{"compound": "rhombohedral LaAlO₃", "space_group": "R3̄c, No. 167", "system": "Si_Al–Hf_Al pair", "method": "HSE06", "remark": "shallow levels aren't counted", "lowest-energy charge state throughout the bandgap [e]": 2}